[vdW-DF-cx] wurtz-kesterite Li2ZnSnSe4: conventional cell volume = 396.2 Å³, number of atoms in the cell = 16, volume per atom = 24.76 Å³
[SevenNet-0 (machine-learned potential)] KLiZnTe2 in #12: volume of the conventional unit cell = 611.5 Å³, number of formula units Z = 4